r²SCAN+U run on Ni2SiO5 (Pm) finished: unit cell volume (Z = 8) = 739.8 Å³, volume per atom = 11.56 Å³
DFT-PBEsol run on Ta2MgC (R3m) finished: unit cell volume (hexagonal axes) = 185.3 Å³, number of atoms in the cell = 12